DFT results

Sr2Pt4AlSi3 (P-4m2) by DFT (r2SCAN) → Vzz(Sr) 2.71 ×10²¹ V/m², electric field gradient asymmetry η at the strontium nucleus 0.14, unsigned quadrupole coupling constant (QCC) of Sr 20.0 MHz, highest ν_NQR(Sr) 3.32 MHz, Vzz(Al) -0.74 ×10²¹ V/m², electric field gradient asymmetry η at the aluminum nucleus 0.00